Simulation summary

Task: estimate the PBEsol, with independent particles result for ZrTi3N4 (No. 65) (gap: HSE06).
Answer: film thickness required to reach an optical density of 3 at 193 nm 55 nm, thin-film refractive index (n) at λ = 193 nm 2.38 and k_film(193 nm) 1.89